Simulation summary

Task: estimate the HSE06 result for CaMn3P4O14 in P21/c.
Answer: computed band gap 5.27 eV

Q: What does r²SCAN give for ZrHfCa2Sb4 in P2/m?
A: The computed band gap is 0.00 eV.

Q: What does HSE06 give for InAl3P4 in P-4m2 (at 0.5 GPa)?
A: The computed band gap is 2.23 eV.

Q: What does r2SCAN+SOC give for the Ga2LaGe2(11-20) surface in P-3m1 (8.8 Å film)?
A: The computed band gap is 0.00 eV.